Calculated properties

* InZr3F15 (R-3c), at 300 K: DFT-r2SCAN phonon frequency at 50% of cumulative κ$_{lat}$ (grain size 100 nm) 84 1/cm, phonon frequency at 90% of cumulative κ$_{lat}$ (grain size 100 nm) 255 1/cm
* Hg$_3$Cs$_2$Ge$_2$S$_8$ (P-1), evaluated at temperature T = 300 K: r2SCAN+rVV10 phonon frequency at 50% of cumulative κ$_{lat}$ (grain size 100 nm) 22 1/cm, phonon frequency at 90% of cumulative κ$_{lat}$ (grain size 100 nm) 100 1/cm
* TbNaP$_2$S$_6$ (P-1), evaluated at temperature T = 300 K: DFT-r2SCAN phonon frequency at 50% of cumulative κ$_{lat}$ (grain size 100 nm) 36 1/cm, phonon frequency at 90% of cumulative κ$_{lat}$ (grain size 100 nm) 159 1/cm
* SnZr$_3$O$_8$ (P-43m), evaluated at temperature T = 300 K: DFT-r2SCAN phonon frequency at 50% of cumulative κ$_{lat}$ (grain size 100 nm) 123 1/cm, phonon frequency at 90% of cumulative κ$_{lat}$ (grain size 100 nm) 313 1/cm
* CrAgTeF$_2$ (P4/mmm), evaluated at temperature T = 300 K: DFT-r2SCAN phonon frequency at 50% of cumulative κ$_{lat}$ (grain size 100 nm) 113 1/cm, phonon frequency at 90% of cumulative κ$_{lat}$ (grain size 100 nm) 259 1/cm
* ordered Sc$_2$Se$_{0.5}$S$_{2.5}$ (C2/m), evaluated at temperature T = 300 K: DFT-r2SCAN phonon frequency at 50% of cumulative κ$_{lat}$ (grain size 100 nm) 83 1/cm, phonon frequency at 90% of cumulative κ$_{lat}$ (grain size 100 nm) 203 1/cm
* samarium(III) bromide (Cmcm), evaluated at temperature T = 300 K: r2SCAN+rVV10 phonon frequency at 50% of cumulative κ$_{lat}$ (grain size 100 nm) 48 1/cm, phonon frequency at 90% of cumulative κ$_{lat}$ (grain size 100 nm) 123 1/cm
* GeO2 (I-42d), at 300 K: DFT-r2SCAN phonon frequency at 50% of cumulative κ$_{lat}$ (grain size 100 nm) 81 1/cm, phonon frequency at 90% of cumulative κ$_{lat}$ (grain size 100 nm) 210 1/cm
* ErRbO$_2$ (R-3m), evaluated at temperature T = 600 K: DFT-r2SCAN phonon frequency at 50% of cumulative κ$_{lat}$ (grain size 100 nm) 91 1/cm, phonon frequency at 90% of cumulative κ$_{lat}$ (grain size 100 nm) 177 1/cm
* SnHfSr$_2$O$_6$ (P2$_1$/c), evaluated at temperature T = 300 K: DFT-r2SCAN phonon frequency at 50% of cumulative κ$_{lat}$ (grain size 100 nm) 82 1/cm, phonon frequency at 90% of cumulative κ$_{lat}$ (grain size 100 nm) 321 1/cm
* delafossite CuCoO2 (R-3m), at 600 K: r2SCAN+U phonon frequency at 50% of cumulative κ$_{lat}$ (grain size 100 nm) 201 1/cm, phonon frequency at 90% of cumulative κ$_{lat}$ (grain size 100 nm) 340 1/cm
* K<sub>2</sub>ZnSi<sub>2</sub>O<sub>6</sub> (C222<sub>1</sub>), 600 K: DFT-r2SCAN phonon frequency at 50% of cumulative κ$_{lat}$ (grain size 100 nm) 77 1/cm, phonon frequency at 90% of cumulative κ$_{lat}$ (grain size 100 nm) 685 1/cm
* InOCl (Pmmn), at 600 K: r2SCAN+rVV10 phonon frequency at 50% of cumulative κ$_{lat}$ (grain size 100 nm) 79 1/cm, phonon frequency at 90% of cumulative κ$_{lat}$ (grain size 100 nm) 370 1/cm
* Mn$_2$P$_2$S$_7$ (C2), evaluated at temperature T = 300 K: DFT-r2SCAN phonon frequency at 50% of cumulative κ$_{lat}$ (grain size 100 nm) 40 1/cm, phonon frequency at 90% of cumulative κ$_{lat}$ (grain size 100 nm) 112 1/cm
* Sr$_2$SiTe$_2$Se$_2$ (P2$_1$/m), evaluated at temperature T = 300 K: r2SCAN+rVV10 phonon frequency at 50% of cumulative κ$_{lat}$ (grain size 100 nm) 49 1/cm, phonon frequency at 90% of cumulative κ$_{lat}$ (grain size 100 nm) 138 1/cm
* SnPdSe$_3$ (C2/m), evaluated at temperature T = 300 K: r2SCAN+rVV10 phonon frequency at 50% of cumulative κ$_{lat}$ (grain size 100 nm) 58 1/cm, phonon frequency at 90% of cumulative κ$_{lat}$ (grain size 100 nm) 104 1/cm
* FeTaTe3 (P21/m), at 600 K: r2SCAN+rVV10 phonon frequency at 50% of cumulative κ$_{lat}$ (grain size 100 nm) 42 1/cm, phonon frequency at 90% of cumulative κ$_{lat}$ (grain size 100 nm) 80 1/cm
* AlGeP (P3m1), evaluated at temperature T = 300 K: DFT-r2SCAN phonon frequency at 50% of cumulative κ$_{lat}$ (grain size 100 nm) 125 1/cm, phonon frequency at 90% of cumulative κ$_{lat}$ (grain size 100 nm) 228 1/cm
* EuLi$_2$K$_5$F$_{10}$ (Pnma), evaluated at temperature T = 300 K: DFT-r2SCAN phonon frequency at 50% of cumulative κ$_{lat}$ (grain size 100 nm) 46 1/cm, phonon frequency at 90% of cumulative κ$_{lat}$ (grain size 100 nm) 137 1/cm
* kesterite Ag2ZnGeS4 (I-4), at 300 K: DFT-r2SCAN phonon frequency at 50% of cumulative κ$_{lat}$ (grain size 100 nm) 39 1/cm, phonon frequency at 90% of cumulative κ$_{lat}$ (grain size 100 nm) 115 1/cm
* Ni$_4$ZrHf$_2$As$_4$ (Pm), evaluated at temperature T = 600 K: DFT-r2SCAN phonon frequency at 50% of cumulative κ$_{lat}$ (grain size 100 nm) 57 1/cm, phonon frequency at 90% of cumulative κ$_{lat}$ (grain size 100 nm) 109 1/cm
* HfY$_2$O$_5$ (Pnma), evaluated at temperature T = 600 K: DFT-r2SCAN phonon frequency at 50% of cumulative κ$_{lat}$ (grain size 100 nm) 73 1/cm, phonon frequency at 90% of cumulative κ$_{lat}$ (grain size 100 nm) 250 1/cm
* Ba$_2$SiN$_2$ (Cmce), evaluated at temperature T = 300 K: DFT-r2SCAN phonon frequency at 50% of cumulative κ$_{lat}$ (grain size 100 nm) 48 1/cm, phonon frequency at 90% of cumulative κ$_{lat}$ (grain size 100 nm) 223 1/cm
* PdSe$_2$O$_6$ (P2$_1$/c), evaluated at temperature T = 600 K: DFT-r2SCAN phonon frequency at 50% of cumulative κ$_{lat}$ (grain size 100 nm) 65 1/cm, phonon frequency at 90% of cumulative κ$_{lat}$ (grain size 100 nm) 184 1/cm
* α-vanadium(IV) oxide sulfate (P4/n), evaluated at temperature T = 300 K: r2SCAN+U+rVV10 phonon frequency at 50% of cumulative κ$_{lat}$ (grain size 100 nm) 119 1/cm, phonon frequency at 90% of cumulative κ$_{lat}$ (grain size 100 nm) 323 1/cm
* SrZrP$_2$O$_8$ (P-1), evaluated at temperature T = 600 K: DFT-r2SCAN phonon frequency at 50% of cumulative κ$_{lat}$ (grain size 100 nm) 63 1/cm, phonon frequency at 90% of cumulative κ$_{lat}$ (grain size 100 nm) 550 1/cm
* AuSiAs (C2), evaluated at temperature T = 300 K: DFT-r2SCAN phonon frequency at 50% of cumulative κ$_{lat}$ (grain size 100 nm) 62 1/cm, phonon frequency at 90% of cumulative κ$_{lat}$ (grain size 100 nm) 104 1/cm
* CoIn2TeO8 (Cmmm), at 300 K: r2SCAN+U phonon frequency at 50% of cumulative κ$_{lat}$ (grain size 100 nm) 102 1/cm, phonon frequency at 90% of cumulative κ$_{lat}$ (grain size 100 nm) 280 1/cm
* In$_2$BiSe$_4$ (P4/nnc), evaluated at temperature T = 300 K: r2SCAN+rVV10 phonon frequency at 50% of cumulative κ$_{lat}$ (grain size 100 nm) 32 1/cm, phonon frequency at 90% of cumulative κ$_{lat}$ (grain size 100 nm) 112 1/cm
* SrCo6O11 (P63/mmc), at 300 K: r2SCAN+U phonon frequency at 50% of cumulative κ$_{lat}$ (grain size 100 nm) 131 1/cm, phonon frequency at 90% of cumulative κ$_{lat}$ (grain size 100 nm) 354 1/cm
* Al$_2$GeO$_5$ (Cmcm), evaluated at temperature T = 600 K: DFT-r2SCAN phonon frequency at 50% of cumulative κ$_{lat}$ (grain size 100 nm) 128 1/cm, phonon frequency at 90% of cumulative κ$_{lat}$ (grain size 100 nm) 527 1/cm
* ZnCa$_2$AsP (Cmc2$_1$), evaluated at temperature T = 300 K: DFT-r2SCAN phonon frequency at 50% of cumulative κ$_{lat}$ (grain size 100 nm) 70 1/cm, phonon frequency at 90% of cumulative κ$_{lat}$ (grain size 100 nm) 178 1/cm